First-principles data

r²SCAN with HSE06 band edges gives Ni incorporated on the Al sublattice (Ni_{Al}) in hexagonal Al5C3N (space group P63/mmc, No. 194) (4f (1/3, 2/3, z) with z = 0.05) a charge-state transition level (2-/3-) referenced to the VBM of 2.15 eV and a charge-state transition level (2-/3-) under the CBM of 0.17 eV.
r²SCAN with HSE06 band edges predicts that Al incorporated on the Ge sublattice (Al_{Ge}) in argyrodite Ag8GeS6 has a charge-state transition level (0/-) referenced to the VBM of 0.06 eV and a charge-state transition level (0/-) under the CBM of 1.48 eV.
DD-RSH-CAM gives Nb incorporated on the Zr sublattice (Nb_{Zr}) in tetragonal V2ZrCaO8 (space group I-4m2, No. 119) a charge-state transition level (+/0) referenced to the VBM of 3.77 eV and a charge-state transition level (+/0) under the CBM of 1.58 eV.
HSE06 predicts that F incorporated on the S sublattice (F_{S}) in marrite (PbAgAsS3) (4e site (0.28, 0.05, 0.16)) (remark: further charges may be stable) has a charge-state transition level (+/-) referenced to the VBM of 1.32 eV and a charge-state transition level (+/-) under the CBM of 0.77 eV.
HSE06 predicts that N incorporated on the O sublattice (N_{O}) in cubic strontium titanium oxide (remark: The perfect crystal gains by a distortion that a defect or a carrier set off in another calculation, so it is probably unstable at 0 K, and these numbers are for the undistorted form) has a charge-state transition level (3+/2+) referenced to the VBM of 1.08 eV and a charge-state transition level (3+/2+) under the CBM of 2.26 eV.
HSE06 predicts that a Cu monovacancy (V_{Cu}) in monoclinic In2HgCu2S5 (space group Cm, No. 8) (2a (0.19, 0, 0.19)) has a charge-state transition level (0/-) referenced to the VBM of 0.03 eV and a charge-state transition level (0/-) under the CBM of 0.72 eV.
r²SCAN+rVV10 with HSE06 band edges predicts that a Se monovacancy (V_{Se}) in hexagonal CuLa3SiSe7 (space group P63, No. 173) (6c (0.11, 0.58, 0.73)) (remark: further charges may be stable) has a charge-state transition level (2+/0) referenced to the VBM of 0.80 eV and a charge-state transition level (2+/0) under the CBM of 1.48 eV.
HSE06 predicts that Ni incorporated on the Li sublattice (Ni_{Li}) in monoclinic lithium rubidium molybdate (RbLiMoO4) (space group Cc, No. 9) has a charge-state transition level (2+/+) referenced to the VBM of 0.57 eV, a charge-state transition level (2+/+) under the CBM of 5.57 eV, a charge-state transition level (+/0) referenced to the VBM of 4.10 eV, a charge-state transition level (+/0) under the CBM of 2.03 eV, a charge-state transition level (0/-) referenced to the VBM of 5.79 eV and a charge-state transition level (0/-) under the CBM of 0.34 eV.
HSE06 predicts that Ti incorporated on the Si sublattice (Ti_{Si}) in wurtzite carborundum has a charge-state transition level (0/-) referenced to the VBM of 2.86 eV and a charge-state transition level (0/-) under the CBM of 0.30 eV. Measurements on SiC (4H, P63mc) find a defect level below the conduction band of 0.12 eV (for Ti, acceptor) and a defect level below the conduction band of 0.17 eV (for Ti, acceptor, electron trap, one of two levels).
r2SCAN predicts that C on O's site in bixbyite In2O3 (space group Ia-3) (remark: at or just beyond a band edge in HSE06) has a charge-state transition level (2+/-) referenced to the VBM of 1.87 eV.
HSE06 predicts that N on O's site in MgNb2O6 (space group Pbcn) (site 8d at 0.24 0.38 0.42) (remark: further charges may be stable) has a charge-state transition level (3+/+) referenced to the VBM of 1.83 eV, a charge-state transition level (3+/+) under the CBM of 3.48 eV, a charge-state transition level (+/0) referenced to the VBM of 2.01 eV, a charge-state transition level (+/0) under the CBM of 3.30 eV, a charge-state transition level (0/-) referenced to the VBM of 2.08 eV and a charge-state transition level (0/-) under the CBM of 3.23 eV.
r²SCAN+rVV10 with HSE06 band edges gives interstitial W in ZnTe (space group F-43m) a charge-state transition level (3+/2+) referenced to the VBM of 0.22 eV, a charge-state transition level (3+/2+) under the CBM of 2.10 eV, a charge-state transition level (2+/+) referenced to the VBM of 0.77 eV, a charge-state transition level (2+/+) under the CBM of 1.55 eV, a charge-state transition level (+/0) referenced to the VBM of 1.35 eV and a charge-state transition level (+/0) under the CBM of 0.97 eV.
r²SCAN with HSE06 band edges predicts that F on O's site in Sr2DyNbO6 (space group P21/c) (site 4e at 0.18 0.02 0.27) (remark: further charges may be stable; 4f levels left out) has a charge-state transition level (+/0) referenced to the VBM of 4.22 eV.
r²SCAN with HSE06 band edges gives antisite Na on the Hf sublattice (Na_{Hf}) in monoclinic Hf2Na5F13 (space group C2/m, No. 12) a charge-state transition level (0/-) referenced to the VBM of 2.71 eV, a charge-state transition level (0/-) under the CBM of 6.31 eV, a charge-state transition level (-/2-) referenced to the VBM of 3.24 eV, a charge-state transition level (-/2-) under the CBM of 5.78 eV, a charge-state transition level (2-/3-) referenced to the VBM of 4.21 eV and a charge-state transition level (2-/3-) under the CBM of 4.82 eV.
r²SCAN with HSE06 band edges predicts that Si incorporated on the B sublattice (Si_{B}) in monoclinic RbZn4B3O9 (space group P2/c, No. 13) (on the 4g position, fractional coordinates 0.19, 0.15, 0.95) (remark: further charges may be stable) has a charge-state transition level (+/-) referenced to the VBM of 3.46 eV and a charge-state transition level (+/-) under the CBM of 1.31 eV.
r²SCAN+rVV10 with HSE06 band edges predicts that antisite Sm on the Na sublattice (Sm_{Na}) in rhombohedral SmNaSe2 (space group R-3m, No. 166) (remark: further charges may be stable; 4f levels left out) has a charge-state transition level (2+/+) referenced to the VBM of 2.40 eV, a charge-state transition level (2+/+) under the CBM of 0.14 eV, a charge-state transition level (+/0) referenced to the VBM of 2.50 eV and a charge-state transition level (+/0) under the CBM of 0.04 eV.
r²SCAN with HSE06 band edges gives a Zn monovacancy (V_{Zn}) in cation-ordered wurtzite WZn3N4 (2a (0, 0.17, 0)) (remark: further charges may be stable) a charge-state transition level (-/2-) referenced to the VBM of 0.76 eV and a charge-state transition level (-/2-) under the CBM of 3.08 eV.
HSE06 predicts that an In–Ba defect pair (In_{Hf}–Ba_{Hf}) in monoclinic hafnium dioxide (remark: the host may rearrange around Ba_Hf–In_Hf(0); the host may rearrange around Ba_Hf–In_Hf(-1)) has a charge-state transition level (0/-) referenced to the VBM of 0.83 eV and a charge-state transition level (0/-) under the CBM of 4.86 eV.
r²SCAN with HSE06 band edges predicts that Ni incorporated on the Ta sublattice (Ni_{Ta}) in orthorhombic tritantalum pentanitride (Ta3N5) (space group Cmcm, No. 63) (8f (0, 0.13, 0.56)) (remark: further charges may be stable) has a charge-state transition level (0/-) referenced to the VBM of 0.00 eV, a charge-state transition level (0/-) under the CBM of 2.23 eV, a charge-state transition level (-/2-) referenced to the VBM of 1.13 eV, a charge-state transition level (-/2-) under the CBM of 1.11 eV, a charge-state transition level (2-/3-) referenced to the VBM of 1.39 eV and a charge-state transition level (2-/3-) under the CBM of 0.85 eV.
r²SCAN+rVV10 with HSE06 band edges predicts that In vacancy in Na3Tm2InSe6 (space group C2/m) (remark: further charges may be stable; 4f levels left out) has a charge-state transition level (3+/2+) referenced to the VBM of 0.19 eV, a charge-state transition level (3+/2+) under the CBM of 2.01 eV, a charge-state transition level (2+/+) referenced to the VBM of 0.24 eV, a charge-state transition level (2+/+) under the CBM of 1.97 eV, a charge-state transition level (+/2-) referenced to the VBM of 0.82 eV and a charge-state transition level (+/2-) under the CBM of 1.38 eV.
HSE06 predicts that interstitial H in CsLiSO4 (space group Pnma) (remark: The perfect crystal gains by a distortion that a defect or a carrier set off in another calculation, so it is probably unstable at 0 K, and these numbers are for the undistorted form) has a charge-state transition level (+/-) referenced to the VBM of 4.60 eV and a charge-state transition level (+/-) under the CBM of 2.52 eV.
HSE06 gives Zn incorporated on the La site (Zn_{La}) in melt-quenched amorphous La40O60 (at.%) (site-averaged) (remark: this method failed its lab check; a learned potential made the glass) a charge-state transition level (0/-) referenced to the VBM of 0.72 eV and a charge-state transition level (0/-) under the CBM of 4.03 eV.
r²SCAN+rVV10 with HSE06 band edges gives N incorporated on the Se sublattice (N_{Se}) in 3R-gallium(II) selenide (3a (0, 0, 0.29)) a charge-state transition level (0/-) referenced to the VBM of 0.07 eV and a charge-state transition level (0/-) under the CBM of 1.77 eV.
HSE06 predicts that substitutional Nd on the Sn site in TiSnO3 (space group P21/m) (remark: further charges may be stable; 4f levels left out) has a charge-state transition level (+/0) referenced to the VBM of 2.36 eV and a charge-state transition level (+/0) under the CBM of 0.73 eV.
DD-RSH-CAM gives antisite Te on the Al sublattice (Te_{Al}) in tetragonal Al2TeSe2 (space group I41md, No. 109) a charge-state transition level (0/-) referenced to the VBM of 1.37 eV, a charge-state transition level (0/-) under the CBM of 2.41 eV, a charge-state transition level (-/3-) referenced to the VBM of 2.29 eV and a charge-state transition level (-/3-) under the CBM of 1.49 eV.
r²SCAN with HSE06 band edges predicts that Al on C's site in Si2(CN2)N2 (space group Aea2) has a charge-state transition level (+/0) referenced to the VBM of 1.36 eV, a charge-state transition level (+/0) under the CBM of 4.41 eV, a charge-state transition level (0/-) referenced to the VBM of 2.35 eV and a charge-state transition level (0/-) under the CBM of 3.42 eV.
r²SCAN with HSE06 band edges predicts that a Cu interstitial defect (Cu_{i}) in monoclinic tungstic oxide (WO3) (space group P21/c, No. 14) (remark: further charges may be stable) has a charge-state transition level (2+/+) referenced to the VBM of 1.96 eV and a charge-state transition level (2+/+) under the CBM of 1.12 eV.
r²SCAN with HSE06 band edges gives antisite Mg on the Ga sublattice (Mg_{Ga}) in tetragonal Ga2MgSiAs4 (space group I-42m, No. 121) a charge-state transition level (0/-) referenced to the VBM of 0.04 eV and a charge-state transition level (0/-) under the CBM of 1.51 eV.
DD-RSH-CAM predicts that Sb incorporated on the Sn sublattice (Sb_{Sn}) in tetragonal SnCd2SiP4 (space group I-4, No. 82) has a charge-state transition level (+/0) referenced to the VBM of 1.63 eV, a charge-state transition level (+/0) under the CBM of 0.34 eV, a charge-state transition level (0/-) referenced to the VBM of 1.81 eV and a charge-state transition level (0/-) under the CBM of 0.17 eV.
HSE06 gives Cr incorporated on the Cd sublattice (Cr_{Cd}) in hexagonal cadmium(II) telluride a charge-state transition level (+/0) referenced to the VBM of 0.04 eV, a charge-state transition level (+/0) under the CBM of 1.58 eV, a charge-state transition level (0/-) referenced to the VBM of 1.38 eV and a charge-state transition level (0/-) under the CBM of 0.23 eV. As measured, CdTe (F-43m) has a defect level above the valence band of 1.3 eV (for Cr, single acceptor (0/-)).
HSE06 gives a native Ti interstitial (Ti_{i}) in monoclinic SnTiO4 (space group Cm, No. 8) a charge-state transition level (4+/3+) referenced to the VBM of 2.76 eV, a charge-state transition level (4+/3+) under the CBM of 0.91 eV, a charge-state transition level (3+/2+) referenced to the VBM of 3.33 eV and a charge-state transition level (3+/2+) under the CBM of 0.34 eV.
DD-RSH-CAM predicts that Mo incorporated on the Zr sublattice (Mo_{Zr}) in tetragonal zirconium oxide has a charge-state transition level (-/2-) referenced to the VBM of 5.96 eV and a charge-state transition level (-/2-) under the CBM of 0.70 eV.